Sc2Ge (001) in P4/nmm, film 22.3 angstroms in thickness
functional: HSE03
calculated electronic band gap: 0.0 eV

Mg5Hg2S7 in I-4m2
functional: optB88-vdW
calculated electronic band gap: 1.1 eV

V3Mg2O8 in C2/m
functional: r2SCAN+U
calculated electronic band gap: 0.9 eV

Au2AgPtSc4 in R-3m
functional: r²SCAN
calculated electronic band gap: 0.0 eV